First-principles data

r2SCAN with HSE06 band edges gives an O vacancy defect (Vac_O) in CaAl2SiO6 (No. 9) (4a (0.37, 0.22, 0.08)) (remark: further charges may be stable) an emission width at 300 K (hole capture at charge +1) of 0.93 eV.